Computed values

At the r2SCAN0 level, chalcopyrite magnesium silicon arsenide shows a volume of the conventional unit cell (16 atoms) of 369.3 Å³ and a volume per atom of 23.08 Å³.